| Crystal | Symmetry | Method | Remark | Energy of mixing from NbW2S3Te3 and NbW2S3Se3 in the Cm structure [meV/atom] |
|---|---|---|---|---|
| NbW2S3TeSe2 | Cm, no. 8 | vdW-DF | doubtful: it includes the strain energy of another functional's geometry | 3.085 |